Simulation summary

According to WC, Pb2SeTe [Pmm2, #25] has a unit-cell volume of 124.4 Å³, a number of formula units Z of 1 and a volume per atom of 31.10 Å³. According to rVV10, C2N2O3 [Pnma, #62] has a volume of the unit cell (28 atoms) of 384.5 Å³ and a volume per atom of 13.73 Å³. According to MACE-MPA-0+D3(BJ) (machine-learned potential), InGaPAs [Pmm2, #25] has a unit cell volume of 97.31 Å³, a number of atoms in the cell of 4 and a volume per atom of 24.33 Å³. At the r²SCAN level, Ca2TeO5 [C2/c, #15] shows a volume of the unit cell (Z = 4) of 424.3 Å³ and a volume per atom of 13.26 Å³. According to r²SCAN, beta-SnB4O7 has a cell volume (24 atoms) of 205.0 Å³. According to PET-OMat-S (machine-learned potential), Cd3HgSb4As4 [R3m] has a volume of the conventional unit cell (hexagonal axes) of 979.9 Å³ and a number of atoms in the cell of 36. According to PET-MAD-S 1.6+D3(BJ) (machine-learned potential), TaNbO5 [Cm] has a cell volume (14 atoms) of 193.3 Å³. At the r²SCAN+U+rVV10 level, NaPuVBr6 [P-31c] shows a cell volume V (18 atoms) of 542.9 Å³.